First-principles data

* Hg5Eu (space group Cmmm, #65): r2SCAN total magnetic moment 0.00 μB per formula unit
* Ga2Mo2TaB4 (space group Immm, #71): r2SCAN total spin moment per formula unit 0.00 μB
* WLi2N2 (space group R3m, #160): r2SCAN magnetic moment 0.00 μB per formula unit
* SnCsP3 (space group R-3m, #166): vdW-DF-cx total magnetic moment per formula unit 0.00 μB
* SnCsCl5 (space group P-1, #2): r²SCAN+rVV10 net moment 0.00 μB per formula unit
* CuSiF6·4H2O (space group P21/c): r²SCAN+U+rVV10 (remark: the magnetic order is undecided) magnetic moment 1.0 μB/formula unit
* WNb2Zr (space group Fm-3m, #225): r2SCAN net moment 0.00 μB per formula unit
* DyCsSb2Te5 (space group Pnma, #62): r²SCAN+rVV10 (remark: 4f moments left out) magnetic moment per formula unit 0.00 μB
* C15 LuRh2 (space group Fd-3m): rVV10 net moment 0.00 μB/formula unit
* MnIr8 (space group I4/mmm): r2SCAN magnetic moment 1.20 μB/formula unit
* Th4Ni3Pt (space group Pmc21): r2SCAN net moment 0.00 μB per formula unit
* Be2Zr (space group P6/mmm, #191): r2SCAN magnetic moment 0.00 μB/formula unit
* Ca3Pd15Bi2 (space group P63/mmc): r2SCAN net moment 0.00 μB per formula unit
* Li2Ca2C3O9 (space group C2, #5): r2SCAN total spin moment 0.00 μB/formula unit
* Lu8Y7VO24 (space group P-3m1): r²SCAN0 (remark: the magnetic order is undecided) magnetic moment 2.0 μB/formula unit
* Ni9Lu2Mg (space group R3m, #160): vdW-DF-cx (remark: doubtful) net magnetic moment 0.23 μB per formula unit
* RuGaMnO6 (space group P42nm, #102): r2SCAN total magnetic moment per formula unit 0.00 μB
* AlCa2O4 (space group I4/mmm, #139): r2SCAN net moment 1.00 μB per formula unit
* PtZn5V2 (space group C222, #21): HSE12s (remark: doubtful: the cell isn't fully relaxed; another spin order may be lower) magnetic moment 5.14 μB per formula unit
* CoMo2W2 (space group Cm, #8): BEEF-vdW (remark: another spin order may be lower) magnetic moment 1.84 μB per formula unit
* BiO5P (space group P212121, #19): r2SCAN total spin moment per formula unit 0.00 μB
* Cu3Cd2In3Si4S16 (space group P-4): r2SCAN total spin moment 0.00 μB/formula unit
* Sn2NiCo6Si2 (space group P3m1, #156): PBEsol (remark: another spin order may be lower) total magnetic moment 2.03 μB per formula unit
* AlAu2Lu2 (space group Immm, #71): r2SCAN net magnetic moment 0.00 μB/formula unit